Simulation summary

r²SCAN run on SrAu6Ge4 (I-42m) finished: C_abs/V of a small sphere in water (400–700 nm) = 15 μm²/μm³, C_abs/V of a small sphere in water (700–1350 nm) = 4.0 μm²/μm³
r²SCAN run on BiRhTiO6 (P312) finished: C_abs/V of a small sphere in water (400–700 nm) = 8.6 μm²/μm³, C_abs/V of a small sphere in water (700–1350 nm) = 18 μm²/μm³
r²SCAN run on Sc4CuAu3 (R-3m) finished: C_abs/V of a small sphere in water (400–700 nm) = 26 μm²/μm³, C_abs/V of a small sphere in water (700–1350 nm) = 9.1 μm²/μm³
r²SCAN run on Ca3Pt2Zn9 (Immm) finished: C_abs/V of a small sphere in water (400–700 nm) = 25 μm²/μm³, C_abs/V of a small sphere in water (700–1350 nm) = 3.6 μm²/μm³